DFT results

1. NaCu<sub>2</sub>O<sub>2</sub> (sodium copper oxide) (space group #62): r2SCAN meta-GGA density 5.12 g/cm³, energy above competing phases -30 meV/atom, cohesive energy 3.91 eV/atom
2. Sr<sub>2</sub>RhTaO<sub>6</sub> (strontium rhodium tantalum oxide) (space group #14), H at an interstitial site: the study of a defect (r2SCAN+rVV10, against HSE06's band edges, with one trapped carrier's self-interaction removed) defect's formation energy in mid-gap, under the growth that favours it 1.51 eV